{"formula": "orthorhombic TbDyS₂Cl₂", "sg": "Pmm2", "xc": "r²SCAN+rVV10", "remark": "4f levels left out", "calculated band-gap energy [eV]": 3.14}
{"formula": "hexagonal Cs₂MnCdBr₆", "sg": "P6̄m2", "case": "2 + 2 superlattice", "xc": "LDA+SOC", "remark": "not the ground state", "calculated band-gap energy [eV]": 1.29}
{"formula": "CsLiAuSb", "sg": "R3m", "xc": "r²SCAN+rVV10", "calculated band-gap energy [eV]": 0.00}
{"formula": "Na6AsPS8", "sg": "Pm", "case": "+1% uniaxial strain along [001]", "xc": "SG4", "calculated band-gap energy [eV]": 2.22}
{"formula": "rhombohedral Na₆PoO₆", "sg": "R3̄", "xc": "HSE06", "calculated band-gap energy [eV]": 2.79}
{"formula": "rhombohedral Na₄CeHo₃S₈", "sg": "R3̄m", "xc": "HSE06", "remark": "4f levels left out", "calculated band-gap energy [eV]": 2.77}
{"formula": "orthorhombic SrPdPt₂O₆", "sg": "Cmmm", "xc": "HSE06", "calculated band-gap energy [eV]": 1.63}
{"formula": "hexagonal RbMnZnH₆", "sg": "P6̄m2", "xc": "r²SCAN", "calculated band-gap energy [eV]": 0.48}
{"formula": "Tl4GeSiS6", "sg": "P1", "xc": "HSE06", "calculated band-gap energy [eV]": 2.38}
{"formula": "beta-LaB₅O₉", "xc": "HSE06", "calculated band-gap energy [eV]": 7.46}
{"formula": "Mg3N2", "sg": "Ia-3", "xc": "GW (G0W0 from r²SCAN)", "calculated band-gap energy [eV]": 3.29, "lab value": "band gap 2.8 eV (anti-bixbyite)"}
{"formula": "In3B2As5", "sg": "Imm2", "xc": "BEEF-vdW", "calculated band-gap energy [eV]": 0.00}
{"formula": "tetragonal Ag₄SiO₄", "sg": "P4₂/n", "xc": "DD-r²SCANH with spin-orbit coupling", "calculated band-gap energy [eV]": 2.32}
{"formula": "trigonal Li₂Ta₂SeS₃", "sg": "P3m1", "xc": "r²SCAN", "calculated band-gap energy [eV]": 0.83}
{"formula": "monoclinic Al₂Ti₂O₇", "sg": "C2/c", "case": "at 6 GPa", "xc": "TM", "calculated band-gap energy [eV]": 3.37}
{"formula": "monoclinic Cs₂SrP₂O₇", "sg": "C2/c", "xc": "HSE06", "calculated band-gap energy [eV]": 6.74}